Formula & Symmetry & Case & Theory & Remark & Result \\
\hline
Sr2NiP & R3m & - & r2SCAN+rVV10 & - & energy above the ground-state hull 64 meV/atom; atomization energy per atom 3.84 eV atom⁻¹; mass density 3.93 g/cm³ \\
BaPt3Ga4 & P4/mmm & - & DFT (r2SCAN) & - & ΔHf -0.77 eV atom⁻¹ \\
TaV2O6 & Amm2 & - & r2SCAN+U shifted to the HSE06 gap & - & theoretical offset of the absorption onset above the band gap 0.19 eV; absorption threshold for vertical transitions at α = 10 μm⁻¹ 1.70 eV; α at 589 nm (direct transitions only) 37 per μm; ideal solar conversion efficiency of a 0.5 micron thick PV cell without phonon-assisted absorption 26.6 % \\
KZnInCl6 & P312 & - & SevenNet-0 (machine-learned potential) & - & B0 16 GPa \\
LaPt2As2 & I4/mmm & - & DFT (r2SCAN) & - & average volume of lanthanum atoms by Bader partitioning 21.6 Å3; average volume of platinum atoms by Bader partitioning 22.0 Å3; average volume of arsenic atoms by Bader partitioning 17.8 Å3 \\
Sc5Pd4Au & P4/mmm & - & DFT (r2SCAN) & - & colour parameter L* 69; CIELAB a* 9; b* coordinate in CIELAB colour space 26; C* value in CIELAB color space 28 \\
Sc2MnSn2 & C2/m & - & r2SCAN + spin-orbit coupling & - & magnetocrystalline anisotropy coefficient 0.16 MJ/m³; magnetocrystalline anisotropy energy 0.11 meV per magnetic atom \\
Rb5O2Cl2 & C2/m & - & r2SCAN+rVV10 & - & ΔHf -1.58 eV atom⁻¹ \\
Cs2Th(BO3)2 & R-3m & - & r2SCAN + spin-orbit coupling & - & spin-orbit-induced spin splitting in the valence band 0.00 meV; spin-splitting coefficient αVB 0.00 eV Å; spin-orbit-induced spin splitting in the conduction band 0.00 meV; linear spin-splitting coefficient of the conduction band 0.00 eV Å \\
Ba2InSbSe5 & Cmc2_1 & Ba monovacancy (V(Ba)), site 4a at 0 0.11 0, in the growth that favours it most & r2SCAN+rVV10 with HSE06 band edges & By its imaginary polar vibration the perfect crystal would distort at 0 K, and these numbers are for the undistorted form & formation energy (EF = Eg/2) 0.40 eV \\
SrTa3Au & I4mm & - & DFT (r2SCAN) & - & mass density 11.88 g/cm³; signed distance to the hull of all other phases (positive above) 609 meV/atom; atomization energy per atom 5.54 eV atom⁻¹; density of states at the Fermi energy 1.11 per eV per atom \\
Co2AuIn & P4/mmm & - & MACE-MPA-0 (machine-learned potential) & - & B0 137 GPa \\